Q: What does r²SCAN give for Cu3HfS4 (space group Amm2)?
A: The ΔEf is -0.80 eV per atom.

Q: What does r²SCAN give for rhombohedral Ba4Ir3TaO12 (space group R-3m, rhombohedral)?
A: The average electron effective mass is 0.87 m_0.

Q: What does r²SCAN give for tetragonal lanthanum orthovanadate (space group I41/amd, tetragonal)?
A: The Δa/a (%) per 1% ΔV/V is 0.43 and the percentage change in lattice constant c for a volume change of 1% is 0.15.

Q: What does r2SCAN+rVV10 give for monoclinic C5H5AgN2O4 (space group C2/c, monoclinic)?
A: The energy above the convex hull is 442 meV per atom, the cohesive energy Ec is 4.63 eV per atom and the ρ_calc is 2.60 g/cm3.